Simulation summary

formula & space group & method & result \\
\hline
NbVMo₂ intermetallic & Fm3̄m & r2SCAN & energy above hull 36 meV/atom; cohesive energy 5.69 eV/atom; states at Fermi level 0.60 per eV per atom; unenhanced Sommerfeld coefficient 5.64 mJ/(mol K²); density 8.99 g/cm³ \\
KHf2N3 & I4/mmm & r2SCAN, harmonic & ratio of the lowest phonon gap's upper edge to its lower (1 if there is no gap) by r2SCAN 1.09; zero-point energy by r2SCAN 61.1 meV per atom; vibrational entropy at 298 K by r2SCAN 134.4 J/(mol K) \\
CrAgAu₆ intermetallic & P4/mmm & r2SCAN & energy above hull 12 meV/atom; cohesive energy 3.43 eV/atom; states at Fermi level 0.28 per eV per atom; unenhanced Sommerfeld coefficient 5.20 mJ/(mol K²); density 16.15 g/cm³; formation energy with spin-orbit coupling -0.068 eV/atom \\
hafnium titanium oxide (Hf₃TiO₈) & P4̄3m & PBEsol & lowest optical phonon at the zone centre (negative if imaginary) 104.7 cm⁻¹; mean linear thermal expansion coefficient at 300 K 6.940 10⁻⁶/K; mean Grüneisen parameter at 300 K 1.698; heat capacity at constant pressure at 300 K 227.2 J/(mol K); entropy at 298.15 K 226.4 J/(mol K) \\